Computed values

crystal & symmetry & theory & result \\
\hline
Mg2CdZn2Se5 & #160 & PBEsol & unit cell volume (hexagonal axes) 751.5 Å³; number of formula units Z 3; volume per atom 25.05 Å³ \\
YFe2SiP & I4mm & MACE-MPA-0 (machine-learned potential) & volume of the unit cell (10 atoms) 143.7 Å³ \\
InGaSb2 & #156 & PBE & volume of the unit cell 134.9 Å³; number of formula units Z 1 \\
Al3BAsP3 & #8 & GFN1-xTB (tight binding) & volume of the unit cell 304.3 Å³; number of atoms in the cell 16 \\
Zr3TiS8 & #25 & LDA & cell volume V 227.4 Å³; number of formula units Z 1 \\
CaPbSn2O6 & #123 & PBEsol & volume of the unit cell 132.8 Å³; number of atoms in the cell 10 \\
LiNiSnO4 & #74 & r2SCAN+U & unit cell volume 307.7 Å³; number of formula units Z 4; volume per atom 10.99 Å³ \\
Y7SbI24 & #146 & r2SCAN+rVV10 & cell volume V (hexagonal axes) 4041 Å³; number of formula units Z 3; volume per atom 42.09 Å³ \\